Calculated properties

According to r2SCAN, SrAuCuGe₂ (I-4m2) has a lowest optical phonon at the zone centre (negative if imaginary) of 24.62 cm⁻¹.
At the HSE06 level, Zr on Pr's site in PrOBr (P4/nmm) (remark: 4f levels left out) shows a transition level above valence band (+1/0) of 4.04 eV, a transition level below conduction band (+1/0) of 1.49 eV, a transition level above valence band (0/-1) of 5.46 eV and a transition level below conduction band (0/-1) of 0.07 eV.
According to r²SCAN+rVV10, a (11-21) slab of Rb₃Se₂S (P-62m) has a surface energy of 0.35 J/m2.
At the r²SCAN+rVV10 level, NiSb2Se4 (C2/m) shows a magnetic moment of 0.00 μB/atom.
At the PBEsol level, Mn₂Co₃Ni₃ (P4mm) (remark: doubtful) shows a density of states within about 0.4 eV of the Fermi level of 1.259 states/eV per atom, a spin polarisation near the Fermi level of 47.55 %, a shear modulus (Hill average) of 127.3 GPa, a Young's modulus (Hill average) of 317.3 GPa, an elastic constant C11 of 316.2 GPa and an elastic constant C12 of 151.6 GPa.
According to r2SCAN, Na₃ReO₅ (P3₁21) (remark: signs depend on the cell's orientation) has an ions' part of the Pockels coefficient (r41) of 1.20 pm/V and an ions' part of the Pockels coefficient (r11) of 0.28 pm/V.
At the r²SCAN and r²SCAN+rVV10 level, SrLaCuTe₂Se (Cmcm) shows a static dielectric constant of 15.2.
At the r2SCAN level, Li₇P₃S₁₁ (P-1) shows an elastic constant (C24) of -1.4 GPa, an elastic constant (C25) of 2.6 GPa, an elastic constant (C26) of 1.3 GPa, an elastic constant (C34) of -3.2 GPa, an elastic constant (C35) of -1.6 GPa and an elastic constant (C36) of 2.3 GPa.